Simulation summary

We ran DFT-r2SCAN on CaIn$_{2}$F$_{8}$ (space group C2/m) (temp. 300 K) and found that its lattice contribution to the thermal conductivity is 2.3 W/mK, its monoisotopic lattice thermal conductivity is 2.3 W/mK, its phonon thermal conductivity for a grain size of 100 nm is 2.0 W/mK, its lattice thermal diffusivity α$_{L}$ is 0.94 mm²/s, its volumetric specific heat at constant volume is 2.45 MJ/(m³ K) and its heat-capacity-weighted mean anharmonic linewidth relative to frequency (%) is 5.5.

We ran DFT-r2SCAN on Ba$_{6}$IrPdAg$_{2}$ (space group R3) and found that its 5p orbital population per Ba atom (occupied states) is 6.0, its Ba 5p-band center vs. E$_{F}$ (occupied states) is -14.11 eV, its 5d orbital population per Ir atom (occupied states) is 8.9, its Ir 5d-band center vs. E$_{F}$ (occupied states) is -1.80 eV, its 4d orbital population per Pd atom (occupied states) is 9.7 and its Pd 4d-band center vs. E$_{F}$ (occupied states) is -2.66 eV.

We ran r2SCAN+rVV10 on sodium auride (space group P6$_{3}$/mmc) and found that its mass density is 7.42 g/cm3, its E$_{hull}$ (compound itself excluded from the hull) is 74 meV/atom, its cohesive energy is 2.70 eV/atom and its density of states at the Fermi level is 0.27 per eV per atom.

We ran DFT-r2SCAN on Y$_{4}$Pd$_{12}$In (space group Im$\bar{3}$m) and found that its ΔE$_{f}$ is -0.84 eV/atom.

When lanthanum indium oxide (space group P6$_{3}$cm) is calculated with DFT-r2SCAN (remark: signs depend on the cell's orientation), the bare electronic contribution to r$_{33}$ is -0.11 pm/V, the bare electronic contribution to r$_{13}$ is 0.11 pm/V and the bare electronic contribution to r$_{51}$ is 0.11 pm/V.

When F vacancy in K5Y2Si4O13F (space group P21/m) is calculated with DD-RSH-CAM (remark: further charges may be stable), the (+/0) donor level above the valence band is 5.85 eV, the (+/0) donor level below the conduction band is 2.79 eV, the (0/-) acceptor level above the valence band is 7.42 eV and the (0/-) acceptor level below the conduction band is 1.21 eV.

We ran DFT-r2SCAN on Ba$_{3}$SrPa$_{2}$O$_{9}$ (space group C2) and found that its C$_{44}$ is 47.7 GPa, its C$_{55}$ is 44.0 GPa, its C$_{66}$ is 40.5 GPa, its C$_{15}$ is -6.4 GPa, its C$_{25}$ is -4.4 GPa and its C$_{35}$ is -6.1 GPa.

We ran DFT-r2SCAN on the point defect $\mathrm{C_{i}}$ in a-ZrO (atomic ratio Zr:O = 33.3:66.7) (mean of the sampled sites, Fermi energy at the valence band edge, relative to graphitic carbon) (remark: the same calculation in HSE06 failed its lab check; a learned potential made the glass) and found that its defect formation enthalpy in charge state +4 is -5.48 eV, its defect formation enthalpy in charge state +3 is -2.82 eV, its defect formation enthalpy in charge state +2 is -1.34 eV, its defect formation enthalpy in charge state +1 is 1.58 eV, its defect formation enthalpy in charge state 0 is 4.31 eV and its defect formation enthalpy in charge state -1 is 7.23 eV.

We ran DFT-r2SCAN on Ca$_{2}$LaZn$_{2}$ (space group Cmcm) and found that its interband contribution to ε$_{2}$ at 0.5 eV is 98, its interband contribution to ε$_{2}$ at 0.75 eV is 53, its interband contribution to ε$_{2}$ at 1 eV is 40, its interband contribution to ε$_{2}$ at 1.25 eV is 30, its interband contribution to ε$_{2}$ at 1.5 eV is 19 and its interband contribution to ε$_{2}$ at 2 eV is 13.

We ran DFT-r2SCAN on MgNb2B6 (space group P6/mmm) (remark: without LO-TO splitting) and found that its highest optical phonon frequency at Γ is 871 cm⁻¹.

When Hf$_{2}$(PO$_{4}$)$_{2}$(SO$_{4}$) (space group Cc) is calculated with DFT-r2SCAN, the E above hull is 0.0 meV/atom, the cohesive energy is 6.06 eV/atom, the mass density is 4.15 g/cm3 and the formation energy E$_{f}$ calculated with spin–orbit coupling (SOC) is -2.731 eV/atom.

When Pd$_{2}$Pt (space group I4/mmm) is calculated with DFT-r2SCAN, the net magnetization is 0.43 μB/atom.